{"compound": "L21 Ru2VSi", "method": "r2SCAN+D4", "unit cell volume [Å³]": 203.7, "number of atoms in the cell": 16, "volume per atom [Å³]": 12.73}
{"compound": "Sc6Al2O", "space_group": "Fm-3m", "method": "SCAN+rVV10", "unit cell volume [Å³]": 684.1, "number of atoms in the cell": 36}
{"compound": "Pt2FePd", "space_group": "Imm2, #44", "method": "EAM (force field)", "unit-cell volume (8 atoms) [Å³]": 109.6, "volume per atom [Å³]": 13.70}
{"compound": "Cs2Mg25H52", "space_group": "I-42m, #121", "method": "r2SCAN+rVV10", "cell volume V [Å³]": 1722, "number of atoms in the cell": 158}
{"compound": "U2PtC2", "space_group": "I4/mmm, #139", "method": "r2SCAN", "remark": "doubtful", "unit cell volume (10 atoms) [Å³]": 158.9}
{"compound": "NaLiTa2O6", "space_group": "R3, #146", "method": "MACE-MPA-0 (machine-learned potential)", "unit cell volume (hexagonal axes) [Å³]": 375.6, "number of atoms in the cell": 30, "volume per atom [Å³]": 12.52}
{"compound": "Lu3Zr2N4", "space_group": "P-3m1", "method": "LAK", "cell volume V (9 atoms) [Å³]": 132.8, "volume per atom [Å³]": 14.76}
{"compound": "L12 VAl3", "method": "r2SCAN", "unit cell volume (Z = 1) [Å³]": 60.16}
{"compound": "PbGe2Se2S", "space_group": "Ama2", "method": "r2SCAN+rVV10", "unit-cell volume (Z = 4) [Å³]": 595.9}
{"compound": "WMnFeGa", "space_group": "F-43m, #216", "method": "WC", "unit cell volume [Å³]": 198.4, "number of formula units Z": 4, "volume per atom [Å³]": 12.40}
{"compound": "As3P", "space_group": "P-1, #2", "method": "r2SCAN+rVV10", "volume of the unit cell (8 atoms) [Å³]": 181.3, "volume per atom [Å³]": 22.66}
{"compound": "Ta4Fe2NiPdSn4", "space_group": "I-4, #82", "method": "HSE06", "volume of the conventional unit cell [Å³]": 429.0, "number of formula units Z": 2}
{"compound": "K2AuCoO4", "space_group": "Pm, #6", "method": "r2SCAN", "unit cell volume [Å³]": 146.3, "number of formula units Z": 1, "volume per atom [Å³]": 18.28}
{"compound": "cubic NaClO3", "method": "PBEsol, at 300 K with vibrations, on the crystal relaxed again in that", "unit cell volume (Z = 4) [Å³]": 297.4}
{"compound": "BiPCr2O6", "space_group": "R3", "method": "PBE", "remark": "not the ground state", "unit cell volume (hexagonal axes) [Å³]": 375.6, "number of atoms in the cell": 30}
{"compound": "Ca3In2O6", "space_group": "Pmc21, #26", "method": "r2SCAN+U", "unit cell volume [Å³]": 583.4, "number of atoms in the cell": 44}
{"compound": "monoclinic AlNbO4", "space_group": "C2/m", "method": "PET-OMat-S+D3(BJ) (machine-learned potential)", "unit cell volume (Z = 4) [Å³]": 288.8, "volume per atom [Å³]": 12.03}
{"compound": "WO3", "space_group": "P6, #168", "method": "r2SCAN", "unit-cell volume [Å³]": 681.6, "number of formula units Z": 12, "volume per atom [Å³]": 14.20}
{"compound": "CrMo3O12", "space_group": "Pm, #6", "method": "rVV10", "unit cell volume (16 atoms) [Å³]": 202.7}
{"compound": "CoSn4", "space_group": "Ccce", "method": "r2SCAN", "cell volume [Å³]": 447.4, "number of formula units Z": 4, "volume per atom [Å³]": 22.37}
{"compound": "KAlSiO4", "space_group": "R-3", "method": "r2SCAN", "unit cell volume (hexagonal axes) [Å³]": 666.5, "number of formula units Z": 6}
{"compound": "AgGaSeTe", "space_group": "R3m, #160", "method": "r2SCAN+D3(BJ)", "volume of the conventional unit cell (hexagonal axes, 12 atoms) [Å³]": 303.9, "volume per atom [Å³]": 25.33}
{"compound": "TiSnO4", "space_group": "I-4m2, #119", "method": "LDA", "unit cell volume (12 atoms) [Å³]": 147.1}
{"compound": "CoTiAl2", "space_group": "R3m, #160", "method": "PET-OMat-S (machine-learned potential)", "unit-cell volume (hexagonal axes, 12 atoms) [Å³]": 176.0}
{"compound": "Hf9Zr12N22", "space_group": "P-3m1, #164", "method": "r2SCAN", "volume of the unit cell [Å³]": 515.6, "number of formula units Z": 1}
{"compound": "Ta4Os", "space_group": "R-3m, #166", "method": "r2SCAN", "conventional cell volume (hexagonal axes, 15 atoms) [Å³]": 254.7}
{"compound": "RhIn", "space_group": "P63/mmc, #194", "method": "SCAN+rVV10", "unit cell volume (4 atoms) [Å³]": 74.92, "volume per atom [Å³]": 18.73}
{"compound": "Ge2Sb2Se5", "space_group": "Cm, #8", "method": "PBEsol", "unit cell volume [Å³]": 452.9, "number of formula units Z": 2}
{"compound": "Na2LiPO4", "space_group": "I-42m, #121", "method": "r2SCAN+rVV10", "unit cell volume [Å³]": 191.7, "number of atoms in the cell": 16, "volume per atom [Å³]": 11.98}
{"compound": "Sr2MnS3", "space_group": "Pnma", "method": "r2SCAN", "unit cell volume (24 atoms) [Å³]": 578.6}
{"compound": "Th3P4-type Nd3Te4", "method": "PBE0", "volume of the unit cell (28 atoms) [Å³]": 863.0}
{"compound": "K2LaScTe4", "space_group": "C2/m, #12", "method": "PBE", "conventional cell volume [Å³]": 584.6, "number of atoms in the cell": 16}